[r2SCAN] inverse spinel Zn2SnO4 [Imma, no. 74]: magnetic moment = 0.00 μB/formula unit
[r2SCAN] EuHg3 intermetallic [P63/mmc, no. 194] (remark: not the ground state): magnetic moment = 7.24 μB/formula unit
[r2SCAN] Mn3Co4Ga [Imm2]: magnetic moment = 10.02 μB/formula unit
[r2SCAN] ZnBe3Te4 [I-42m]: magnetic moment = 0.00 μB/formula unit
[r2SCAN] Ti4V3Mn5 intermetallic [Amm2, no. 38]: magnetic moment = 4.1 μB/formula unit
[PBEsol] CsCl-type RuSi: magnetic moment = 0.00 μB/formula unit
[r2SCAN] barium iridium aluminum silicide (BaIrAl4Si2) [P4/mmm, no. 123]: magnetic moment = 0.00 μB/formula unit
[PBEsol] Ca5Ir3S9O3 [P-62m, no. 189]: magnetic moment = 0.48 μB/formula unit
[r2SCAN] Ti3Rh [Pm-3n] (remark: the magnetic order is undecided): magnetic moment = 0.42 μB/formula unit
[r2SCAN] rubidium platinum arsenide (Rb2PtAs2) [Pnma, no. 62]: magnetic moment = 0.00 μB/formula unit
[r2SCAN+rVV10] Sc3Ni2 intermetallic [P4/mbm, no. 127]: magnetic moment = 0.00 μB/formula unit
[PBE] CoMnAsO6 [P42nm]: magnetic moment = 0.00 μB/formula unit
[r2SCAN+rVV10] cubic perovskite CaCrO3 (remark: not the ground state): magnetic moment = 2.0 μB/formula unit
[r2SCAN] uranium tungsten carbide (UW4C4) [P4/m, no. 83] (remark: the magnetic order is undecided): magnetic moment = 0.07 μB/formula unit
[r2SCAN+U] RbFeMo2O8 [P-3m1] (remark: the magnetic order is undecided): magnetic moment = 0.00 μB/formula unit
[r2SCAN+U] Na2CoF4 [Pbam] (remark: the magnetic order is undecided): magnetic moment = 0.00 μB/formula unit
[optPBE-vdW] RuIr2Co intermetallic [P4/mmm, no. 123] (remark: doubtful): magnetic moment = 1.12 μB/formula unit
[r2SCAN+rVV10] La3NBr3 [I4132, no. 214]: magnetic moment = 0.00 μB/formula unit
[PBE+U] LiFe3O2F6 [P21/c, no. 14]: magnetic moment = 0.00 μB/formula unit
[r2SCAN] cobalt iron nitride (CoFe7N2) [P4/mmm, no. 123] (remark: another spin order may be lower): magnetic moment = 20.78 μB/formula unit
[r2SCAN] strontium gadolinium oxide (Sr2Gd2O5) [P4/mmm, no. 123]: magnetic moment = 0.00 μB/formula unit
[r2SCAN+rVV10] rhombohedral BiI3: magnetic moment = 0.00 μB/formula unit
[r2SCAN] La9In2Ga intermetallic [P4/mmm, no. 123]: magnetic moment = 2.05 μB/formula unit
[r2SCAN] Er2Fe2Ge2C [C2/m] (remark: 4f moments left out): magnetic moment = 0.00 μB/formula unit
[r2SCAN] barium lanthanum chromium oxide (Ba2La2Cr4O11) [Cmmm, no. 65]: magnetic moment = 0.00 μB/formula unit
[rev-vdW-DF2] scandium zirconium telluride (Sc2ZrTe4) [C2/m, no. 12]: magnetic moment = 0.00 μB/formula unit
[r2SCAN] Rb2CoAs2O7 [P-421m, no. 113]: magnetic moment = 0.00 μB/formula unit
[r2SCAN+rVV10] MgZr2CF4 [R-3m, no. 166]: magnetic moment = 0.00 μB/formula unit
[r2SCAN+rVV10] thallium titanium oxide (Tl2TiO3) [Pnma, no. 62]: magnetic moment = 0.00 μB/formula unit
[HSE06] Cu2HgGeTeS3 [Cm, no. 8]: magnetic moment = 0.00 μB/formula unit
[r2SCANh] B3 CaS: magnetic moment = 0.00 μB/formula unit
[r2SCAN+rVV10] strontium magnesium antimonide (Sr2MgSb2) [Cmc21, no. 36]: magnetic moment = 0.00 μB/formula unit